First-principles data

According to HSE06 with spin–orbit coupling, mobile holes (h⁺) in tetragonal double perovskite Sr₂GaSbO₆ has a (S²σ/τ)_max at T = 300 K of 31 ×10¹⁰ W/(m K² s), a (S²σ/τ)_max at T = 600 K of 56 ×10¹⁰ W/(m K² s) and a (S²σ/τ)_max at T = 900 K of 66 ×10¹⁰ W/(m K² s).
According to PBEsol, CsH₂N (space group No. 11) has a wavenumber of the lowest-lying optical phonon at the Brillouin zone centre (negative if imaginary) of 34.96 cm^-1, an average ε∞ of 3.054 and an orientationally averaged refractive index in the long-wavelength limit of 1.747.
According to r²SCAN, ThTi₆N₂ (thorium titanium nitride) (space group No. 18) has a formation energy of -0.95 eV atom⁻¹.
According to PET-OMat-S (machine-learned potential), Ru3Zn (space group I4/mmm) has a K0 of 233 GPa.